Computed values

Crystal; Space group; Functional; Volume of the unit cell [Å³]; Number of atoms in the cell
Ni6BSn2; Fm-3m; PBEsol; 426.3; 36